DFT results

r²SCAN+D3(BJ)-ATM run on In5Ga3Te4Se4 [Cm], sheet, 1 layer finished: conduction-band effective mass = 0.32 m_0